Computed values

With r²SCAN, we obtain for Fe5Si (P-3m1) a density of states at the Fermi level of 0.64 per eV per atom.